formula & space group & case & lab value & method & remark & result \\
\hline
I1 K1 Ni1 O6 & P312 & holes in the valence band & - & r²SCAN+SOC & The holes are so heavy that they may hop rather than move in bands, which the calculation assumes & 300 K Seebeck coefficient when doped to 1e+18 carriers per cubic centimeter 721 μV K⁻¹; 300 K Seebeck coefficient when doped to 1e+19 carriers per cubic centimeter 523 μV K⁻¹; 300 K Seebeck coefficient when doped to 1e+20 carriers per cubic centimeter 328 μV K⁻¹; 300 K Seebeck coefficient when doped to 1e+21 carriers per cubic centimeter 149 μV K⁻¹ \\
Rb2FeSbF6 & I4/mmm & - & - & r²SCAN+U & - & net magnetic moment μ 0.00 μ_B/atom \\
copper iridium oxide Cu2IrO6 & Pnnm & - & - & r²SCAN & - & average QTAIM charge of Cu 1.39 e; average QTAIM charge of Ir 2.26 e; average QTAIM charge of O -0.84 e \\
zirconium sulfide Zr2S3 & C2/m & (010) facet & - & GGA-PBEsol & - & workfunction 4.19 eV \\
ordered HfSb0.5As0.5 & R3m & - & - & r²SCAN & - & mean Bader basin volume V_Bader of Hf 15.4 Å^3; mean Bader basin volume V_Bader of Sb 30.7 Å^3; mean Bader basin volume V_Bader of As 25.1 Å^3 \\
amorphous Ga0.8Y0.2O1.5 on 4H-SiC & - & - & - & dielectric-dependent PBE0 & a learned potential made the glass & calculated gate dielectric bandgap 4.906 eV \\
intermetallic V4Ru4Pt5 & I4/m & - & - & r²SCAN & - & mean Bader basin volume V_Bader of V 9.4 Å^3; mean Bader basin volume V_Bader of Ru 15.0 Å^3; mean Bader basin volume V_Bader of Pt 17.2 Å^3 \\
intermetallic YRhInAl4 & P4/mmm & - & - & r²SCAN & - & density of states at the Fermi level 0.25 per eV per atom \\
RhZn3 & Pm-3m & - & - & r²SCAN & - & EFG V_zz (Rh) 0.00 ×10²¹ V/m²; EFG V_zz (Zn) 4.16 ×10²¹ V/m²; asymmetry parameter of the electric field gradient at Zn 0.00; Zn quadrupolar coupling constant C_Q (absolute value) 12.3 MHz; highest zero-field quadrupole resonance frequency of the Zn nuclei 3.68 MHz \\
a-Ge0.39Sb0.25S0.21Se0.15 & - & - & - & r²SCAN+rVV10 & a learned potential made the glass & density (d) 4.786 g/cm3; Young's modulus (Y) 34.523 GPa; average coordination number Z 3.047; mean bond length 2.529 angstrom; formation energy per atom -0.044 eV per atom \\
RbAg2MoBr8 & P-1 & - & - & r²SCAN+U+rVV10 & - & average QTAIM charge of Rb 0.86 e; average QTAIM charge of Ag 0.60 e; average QTAIM charge of Mo 1.60 e; average QTAIM charge of Br -0.46 e \\
L12 PtNi3 & Pm-3m & (110) in-plane biaxial strain of +1% & unstrained PtNi3 (Cu3Au type, Pm-3m): saturation moment per atom = 0.415 μB (0 K, ordered state) & LDA & - & net magnetic moment μ 0.48 μ_B/atom \\
intermetallic Cu8In3Sn & R3m & - & - & r²SCAN & - & density of states at the Fermi level 0.19 per eV per atom \\
intermetallic Hf2VAl & P4/mmm & - & - & r²SCAN & - & interband ε_2 at 3 eV 23; interband ε_2 at 5 eV 8.7 \\
amorphous Ti53Si32Cu15 & - & - & - & r²SCAN & a learned potential made the glass & Kubo-Greenwood resistivity at 300 K 217 μΩ·cm \\
C2 Ca1 O6 Sn1 & Cmmm & - & - & r²SCAN & - & formation energy per atom -1.78 eV per atom \\